Computed values

r2SCAN+rVV10 run on thallium actinium manganese selenide (TlAcMnSe₃) (P2₁/m) finished: E_above_hull = 75 meV per atom, atomization energy per atom = 4.31 eV per atom, theoretical density = 6.24 g/cm^3, formation enthalpy with spin-orbit coupling = -1.326 eV per atom
r2SCAN meta-GGA run on Na2BaAl4Si4O16 (Iba2) finished: average volume of sodium atoms by Bader partitioning = 9.2 Å3, average volume of barium atoms by Bader partitioning = 23.5 Å3, average volume of aluminum atoms by Bader partitioning = 3.5 Å3, average volume of silicon atoms by Bader partitioning = 2.8 Å3, average volume of oxygen atoms by Bader partitioning = 18.1 Å3
r2SCAN+rVV10 run on Na₂Po₅ (C2/m) finished: formation enthalpy = -0.4 eV per atom
r2SCAN and r2SCAN+rVV10 run on Ba2GeAs2 (P21/c) finished: electronic contribution to the dielectric constant = 10.2, ionic contribution to the dielectric constant = 6.66, refractive index = 3.19, linear birefringence = 0.270, reflectivity below the band gap = 0.273, electronic polarizability volume = 28.0 Å³ per formula unit
r2SCAN+rVV10 run on C₃H₁₄Cl₅N (Cc) finished: hole effective mass along the a axis = 6.2 m₀, mh* (⊥ ab plane) = 22 m₀, hole eff. mass (b direction) = 24 m₀
HSE06 hybrid DFT run on paramontroseite VO₂, uniaxially strained by +1% along [001] (remark: doubtful) finished: calculated Eg = 0.8 eV; vs lab value: unstrained VO2 (monoclinic M1, P21/c): optical gap 0.6 eV (insulating phase)
r2SCAN+U run on NiMoO(PO₄)₂ (Pnma) finished: occupation n_3d per Ni atom = 8.2, centre of gravity of the occupied Ni 3d states with respect to the top of the valence band = -2.75 eV, occupation n_4d per Mo atom = 3.3, centre of gravity of the occupied Mo 4d states with respect to the top of the valence band = -5.46 eV, occupation n_3p per P atom = 1.0, centre of gravity of the occupied P 3p states with respect to the top of the valence band = -5.80 eV
r2SCAN+rVV10 with HSE06 band edges run on orthorhombic SrTa₂O₆(001) with a cubic AlSb(110) overlayer finished: valence band step from the substrate to the film = 3.89 eV, conduction band step from the substrate to the film = 0.64 eV
r2SCAN meta-GGA run on 1T-MnSe₂ (remark: the magnetic order is undecided) finished: magnetic moment = 1.0 Bohr magnetons per atom; vs lab value: MnSe2 (P-3m1): saturation moment per atom 1.3 μB (monolayer, film, approximate, MBE-grown on GaSe-seeded GaAs)
r2SCAN+rVV10 run on TlInBi (P-6m2) finished: bandgap calculated with spin–orbit coupling (SOC) = 0.00 eV
r2SCAN shifted to the HSE06 gap run on calcium palladium oxide (CaPdO₃) (Pnma) finished: long-wavelength refractive index = 3.20, electronic contribution to the dielectric constant = 10.3, refractive index n (λ = 589 nm) = 4.42, long-wavelength birefringence = 0.157, Δn at 589 nm = 0.258, direct absorption edge (α = 1 μm⁻¹) = 1.84 eV
r2SCAN meta-GGA run on Ca3RhCu (P21/m), +0.8% biaxial strain in the (100) plane finished: unit cell dimension a = 7.717 Å, b-axis length = 4.291 Å, lattice constant c = 8.212 Å, theoretical density = 3.827 g/cm^3, mean nearest-neighbor separation = 2.832 Å, shortest center-to-vertex distance in the Cu coordination polyhedron = 2.343 Å